First-principles data

Task: estimate the r2SCAN result for CaAcIn2 [Fm-3m].
Answer: formation energy per atom -0.6 eV per atom

Q: What does r2SCAN give for Eu4N2HBr [R-3m]?
A: The formation energy per atom is -1.3 eV per atom.

Q: What does r2SCAN give for the Sr2Rh3IrSb4 (001) surface [P-4m2] (Sr termination above Rh and, on the other side, Sb termination above RhIr)?
A: The mean surface excess energy per unit area is 1.07 J m-2 and the mean tensile surface stress averaged over in-plane directions is 0.3 N/m.

Q: What does LAK give for Fe3Al2Si3O12 [Ia-3d] (remark: in its own antiferromagnetic order)?
A: The magnetic moment is 0.0 μ_B/atom.

Q: What does r2SCAN+rVV10 give for Y2Fe [I4/mmm]?
A: The unscreened intraband plasma energy is 3.01 eV, the smallest principal value of unscreened ħω_p is 2.48 eV, the lowest plasmon energy is 12.55 eV, the plasmonic FOM (−Re ε/Im ε) at 633 nm is 0.16, the solar absorptance of an opaque sample is 44 % and the visible light transmittance of a 10 nm film is 30 %.

Task: estimate the r2SCAN + SOC result for conduction-band electrons in La5AgSe8 [I-4].
Answer: thermoelectric power at 300 K and a carrier density of 1e+18 cm⁻³ -463 μV/K, thermoelectric power at 300 K and a carrier density of 1e+19 cm⁻³ -269 μV/K, thermoelectric power at 300 K and a carrier density of 1e+20 cm⁻³ -105 μV/K and thermoelectric power at 300 K and a carrier density of 1e+21 cm⁻³ -47 μV/K

Q: What does r2SCAN give for NaSr3RuO6 [R-3c] (at T = 300 K)?
A: The phonon frequency at which cumulative κ_lat reaches 50% of the total is 64 cm⁻¹ and the phonon frequency at which cumulative κ_lat reaches 90% of the total is 168 cm⁻¹.

Q: What does r2SCAN give for Ca2Ag4In3 [Cmce]?
A: The Fermi-level DOS projected onto Ca 3d orbitals (per eV per Ca atom) is 0.37, the Fermi-level DOS projected onto Ag 4d orbitals (per eV per Ag atom) is 0.049, the Fermi-level DOS projected onto In 5s orbitals (per eV per In atom) is 0.054 and the Fermi-level DOS projected onto In 5p orbitals (per eV per In atom) is 0.57.

Task: estimate the r2SCAN+rVV10 result for Hg3AsSCl [P3m1].
Answer: magnetic moment 0.0 μ_B/atom

Task: estimate the r2SCAN+rVV10 result for tetradymite-type Hf2PTe2.
Answer: imaginary dielectric function ε2 (interband only) at 0.5 eV 19, imaginary dielectric function ε2 (interband only) at 0.75 eV 14, imaginary dielectric function ε2 (interband only) at 1 eV 5.5, imaginary dielectric function ε2 (interband only) at 1.25 eV 5.1, imaginary dielectric function ε2 (interband only) at 1.5 eV 5.1 and imaginary dielectric function ε2 (interband only) at 2 eV 7.1

Q: What does r2SCAN+U give for Bi4FeAl7O18 [P2]?
A: The elastic constant C44 is 83.1 GPa, the elastic constant C55 is 99.2 GPa, the elastic constant C66 is 61.0 GPa, the elastic constant C15 is 0.2 GPa, the elastic constant C25 is 4.3 GPa and the elastic constant C35 is -0.7 GPa.

Q: What does r2SCAN give for YMgAl [Imma]?
A: The Fermi-level DOS projected onto Y 4d orbitals (per eV per Y atom) is 1.14 and the Fermi-level DOS projected onto Al 3p orbitals (per eV per Al atom) is 0.38.

Q: What does HSE06 give for K3Sc2SbTe6 [C2/m]?
A: The theoretical band gap is 2.1 eV.

Task: estimate the HSE06 + SOC result for p-type carriers in YZnAsO [P4/nmm].
Answer: thermoelectric power at 900 K and a carrier density of 1e+18 cm⁻³ 714 μV/K, thermoelectric power at 900 K and a carrier density of 1e+19 cm⁻³ 516 μV/K, thermoelectric power at 900 K and a carrier density of 1e+20 cm⁻³ 320 μV/K and thermoelectric power at 900 K and a carrier density of 1e+21 cm⁻³ 132 μV/K

Task: estimate the r2SCAN+rVV10 result for HgMnSe2 [P3m1].
Answer: splitting between the top valence band and the next same-spin band 0.00 eV

Task: estimate the r2SCAN result for YbAgGa2 [Pnma].
Answer: elastic constant C44 52.5 GPa, elastic constant C55 40.9 GPa and elastic constant C66 51.7 GPa

Q: What does r2SCAN + SOC give for V4Mn2Fe3 [P-3m1]?
A: The MAE density is 0.47 MJ/m³, the magnetocrystalline energy is 0.038 meV per magnetic atom, the magnetic anisotropy field HK is 2.4 T, the dimensionless magnetic hardness (κ) is 1.55, the upper bound on (BH)_max is 49 kJ/m³ and the net spin magnetization is 0.50 T.

Task: estimate the r2SCAN result for YCu2O4 [C2/c].
Answer: maximum spin moment within an atomic sphere 0.57 μ_B, average spin splitting within 1 eV below the valence band maximum 0.036 eV, splitting between spin-up and spin-down bands averaged over the bottom 1 eV of empty states 0.063 eV and energy of the lowest competing magnetic order relative to the lowest altermagnetic order 2.3 meV per magnetic atom

Task: estimate the LDA result for Lu2Si2O7 [C2/m] (at 3 GPa).
Answer: direction-averaged hole mass mh (harmonic mean) 2.546 m_0

Q: What does r2SCAN with hybrid band edges give for amorphous Sc0.6Al0.4O0.91N0.39 on 4H-SiC (remark: a learned potential made the glass)?
A: The valence band offset (VBO, barrier for holes from 4H-SiC into Sc0.6Al0.4O0.91N0.39) is 1.025 eV.

Task: estimate the Boltzmann equation in r2SCAN result for Mg2HgCdSe4 [I-42m].
Answer: fraction of the phonon thermal conductivity carried by interband tunneling at 300 K (r2SCAN BTE) 4.44 %, max-to-min anisotropy ratio of the phonon thermal conductivity at 300 K from r²SCAN BTE calculations 1.68, minimum principal component of κph(300 K) from the BTE at the r²SCAN level 1.50 W/mK, mean fractional phonon linewidth at T = 300 K from r²SCAN Boltzmann transport calculations 2.25 % and directionally averaged lattice contribution to the thermal conductivity at 300 K (DFT, r2SCAN) 2.19 W/mK

Task: estimate the r2SCAN+rVV10 result for CaAuBi2 [P4/nmm].
Answer: DOS(EF) (with SOC) 0.39 per eV per atom

Q: What does linear response in r2SCAN give for TiN [P63/mmc]?
A: The total EPC strength is 0.46.

Q: What does r2SCAN give for substitutional arsenic on the titanium site in cubic Ti2C (1 out of 32)?
A: The substitution energy is 3.1 eV.

Task: estimate the r2SCAN result for SrLaPdGe2 [C2/m].
Answer: imaginary dielectric function ε2 (interband only) at 3 eV 9.5 and imaginary dielectric function ε2 (interband only) at 5 eV 7.4

Q: What does vdW-DF3-opt2 give for Mg2Ga2SeS4 [P-3m1]?
A: The crystallographic density Dx is 3.51 g/cm3 and the E_hull (compound itself excluded from the hull) is 42 meV atom⁻¹.

Q: What does HSE06 give for LiCoAsO4 [P21/m]?
A: The theoretical band gap is 4.0 eV.

Q: What does r2SCAN+U give for HfVO4 [C2/m] (at T = 600 K)?
A: The median free path of the heat carriers is 21 nm, the median speed of heat-carrying phonons is 2.8 km/s and the median relaxation time of heat-carrying phonons is 5.8 ps.

Task: estimate the r2SCAN result for CuTa4S8 [F-43m].
Answer: formation energy per atom -1.1 eV per atom

Task: estimate the HSE06 + SOC result for electrons in LiMgVO4 [Cmcm].
Answer: (PF/τ)_max (300 K) 9.7 ×10¹⁰ W/(m K² s), (PF/τ)_max (600 K) 19 ×10¹⁰ W/(m K² s) and (PF/τ)_max (900 K) 20 ×10¹⁰ W/(m K² s)

Task: estimate the r2SCAN+rVV10 result for Sr6IrCu [C2/m].
Answer: average Bader charge of Sr 0.83 e, average Bader charge of Ir -3.00 e and average Bader charge of Cu -2.01 e

Q: What does WC give for ScRuCo2C [P4/mmm] (ε_biax = +2% in the (001) plane)?
A: The magnetic moment is 0.2 μ_B/atom.